DFT results

According to r2SCAN, Cr7Ni2Sb8 (P1) has a volume of the unit cell of 341.2 Å³ and a number of atoms in the cell of 17.
According to r2SCAN+rVV10, LiTl2HgCl5 (Cmc21) has a unit cell volume (Z = 4) of 941.4 Å³.